Calculated properties

We ran DFT-PBE on Sn8KRbP6O24 (space group R3, #146) and found that its unit cell volume (hexagonal axes, 120 atoms) is 2273 Å³.

When Cd5MgS5Se (space group P3m1) is calculated with DFT-PBEsol, the unit cell volume (12 atoms) is 299.7 Å³.

When TcRbF6 (space group Fm-3m, #225) is calculated with PET-OMat-S (machine-learned potential), the unit cell volume is 835.1 Å³ and the number of formula units Z is 4.

When KBaMo6Se6 (space group P-6) is calculated with DFT-HSE06, the unit cell volume (Z = 1) is 319.0 Å³ and the volume per atom is 22.79 Å³.

When InLu2H2 (space group I4/mmm, #139) is calculated with DFT-r2SCAN, the unit cell volume is 160.3 Å³ and the number of formula units Z is 2.

We ran DFT-r2SCAN on Ba3TeO6 (barium orthotellurate) (space group P2_1/c, #14) and found that its unit cell volume (Z = 2) is 341.8 Å³.

We ran DFT-r2SCAN on Re4O (space group P-3m1, #164) and found that its unit cell volume is 138.0 Å³, its number of formula units Z is 2 and its volume per atom is 13.80 Å³.

We ran WC on TlZnCsH4 (space group I4mm, #107) and found that its unit cell volume is 226.3 Å³, its number of atoms in the cell is 14 and its volume per atom is 16.16 Å³.

When Mn2SrOF4 (space group I4_1/a, #88) is calculated with r2SCAN+U, the unit cell volume (Z = 4) is 443.5 Å³.

We ran HISS on MgPb3S4 (space group P3m1) and found that its unit cell volume (8 atoms) is 248.4 Å³.

We ran SevenNet-l3i5+D3(BJ) (machine-learned potential) on post-perovskite MgGeO3 (space group Cmcm) and found that its unit cell volume is 183.8 Å³, its number of atoms in the cell is 20 and its volume per atom is 9.190 Å³.

When CH7P7S4 (space group Pc, #7) is calculated with r2SCAN+D3(BJ), the unit cell volume (Z = 2) is 675.8 Å³.

We ran MACE-MPA-0 (machine-learned potential) on Hf3Al5 (space group Pmmm) and found that its unit cell volume (Z = 1) is 143.1 Å³.

When Rh (space group Fm-3m) is calculated with DFT-r2SCAN, the unit cell volume (4 atoms) is 55.81 Å³.

When 2H-BaMnO3 (space group P63/mmc) is calculated with r2SCAN+U, the unit cell volume is 137.0 Å³, the number of atoms in the cell is 10 and the volume per atom is 13.70 Å³.

We ran r2SCAN+U+rVV10 on CoAgCaCl5 (space group C2/c, #15) and found that its unit cell volume (32 atoms) is 823.0 Å³.